When rhombohedral SnZnSSe (space group R3m) is calculated with rev-vdW-DF2, the cell volume V (hexagonal axes) is 313.2 Å³ and the number of atoms in the cell is 12. We ran r²SCAN on tetragonal RaPd2P2 (space group I4/mmm) and found that its unit cell volume (20 atoms) is 440.0 Å³. When monoclinic CdZn3O4 (space group Pm) is calculated with PBEsol, the cell volume V is 102.8 Å³ and the number of formula units Z is 1. When hexagonal ZnTi4N3 (space group P6_3/mmc) is calculated with r²SCAN, the unit-cell volume is 179.5 Å³ and the number of formula units Z is 2. When cubic ZrWNb2 (space group Fm-3m) is calculated with MS0, the volume of the conventional unit cell is 286.8 Å³ and the number of formula units Z is 4. When rhombohedral Ba2Pt6CuSi (space group R-3m) is calculated with r²SCAN, the conventional cell volume (hexagonal axes, Z = 3) is 623.7 Å³. When orthorhombic Mg2LaPd2 (space group Fmmm) is calculated with HSE06, the volume of the conventional unit cell is 433.1 Å³ and the number of formula units Z is 4. We ran MACE-MPA-0 (machine-learned potential) on monoclinic Ti3Cr2N5 (space group C2/m) and found that its volume of the conventional unit cell is 180.3 Å³ and its number of atoms in the cell is 20. We ran HSE06 on MgZnO2 (space group Fd-3m) and found that its unit-cell volume (64 atoms) is 609.3 Å³. When triclinic Mg2AsP7 (space group P1) is calculated with TPSS, the unit-cell volume is 202.3 Å³ and the number of formula units Z is 1. We ran MACE-MPA-0 (machine-learned potential) on tetragonal La2CuVO6 (space group P4/mmm) and found that its unit cell volume is 120.8 Å³ and its number of atoms in the cell is 10. When CsBiTiS4 (space group P21) is calculated with r²SCAN+rVV10, the volume of the unit cell is 408.0 Å³ and the number of atoms in the cell is 14.